Calculated properties

| compound | symmetry | method | remark | result |
|---|---|---|---|---|
| triclinic C<sub>12</sub>H<sub>24</sub>As<sub>2</sub>Te<sub>2</sub> | P-1 | rVV10 | - | unit cell volume (Z = 1) 427.5 Å³ |
| L21 Ru<sub>2</sub>HfAl | - | r²SCAN | - | unit-cell volume 241.8 Å³; number of atoms in the cell 16; volume per atom 15.11 Å³ |
| tetragonal intermetallic TiRhAl<sub>2</sub> | P4/mmm | MACE-MPA-0 (machine-learned potential) | - | unit-cell volume 59.40 Å³; number of formula units Z 1 |
| tetragonal tungsten ruthenium oxide (WRuO<sub>4</sub>) | P-42<sub>1</sub>m | PET-OMat-S (machine-learned potential) | - | cell volume (Z = 2) 135.8 Å³; volume per atom 11.31 Å³ |
| cubic GeCo | Pm-3m | SCAN | - | unit cell volume (Z = 1) 24.16 Å³ |
| tetragonal intermetallic CaNb<sub>3</sub>In<sub>2</sub> | P4/mmm | r²SCAN | - | cell volume (6 atoms) 129.3 Å³ |
| tetragonal intermetallic LaAg<sub>8</sub>In<sub>4</sub> | I4/mcm | r²SCAN | - | unit-cell volume (52 atoms) 1113 Å³ |
| orthorhombic SnGeO<sub>4</sub> | Pmmm | MACE-MPA-0 (machine-learned potential) | - | unit-cell volume 134.8 Å³; number of formula units Z 2; volume per atom 11.24 Å³ |
| rhombohedral intermetallic CuZn | R-3m | PBEsol | - | cell volume (hexagonal axes) 74.54 Å³; number of formula units Z 3 |
| rhombohedral hafnium niobium tin silicide (Hf<sub>6</sub>Nb<sub>6</sub>SnSi<sub>3</sub>) | R-3 | r²SCAN | - | conventional cell volume (hexagonal axes) 887.2 Å³; number of formula units Z 3 |
| tetragonal intermetallic CaMgIn | P4/nmm | SCAN | - | volume of the unit cell 165.1 Å³; number of atoms in the cell 6; volume per atom 27.52 Å³ |
| orthorhombic strontium zirconium tin oxide (Sr<sub>2</sub>ZrSnO<sub>6</sub>) | Pmm2 | MACE-MPA-0 (machine-learned potential) | - | volume of the unit cell (10 atoms) 143.4 Å³ |
| orthorhombic intermetallic Ba<sub>2</sub>Au | Cmce | AM05 | doubtful: it relaxed to a cell whose proportions differ from the given one's by over 8% | cell volume V (Z = 4) 528.6 Å³; volume per atom 44.05 Å³ |
| hexagonal zirconium rhenium sulfide (ZrReS<sub>4</sub>) | P-6m2 | PBE+D3(BJ) | - | volume of the unit cell 115.5 Å³; number of atoms in the cell 6 |
| monoclinic CuGe<sub>2</sub>As<sub>3</sub> | Cc | r²SCAN | - | volume of the conventional unit cell 527.0 Å³; number of formula units Z 4; volume per atom 21.96 Å³ |
| Ba3ZnO4 | Pnma | r²SCAN | - | unit cell volume (32 atoms) 617.3 Å³ |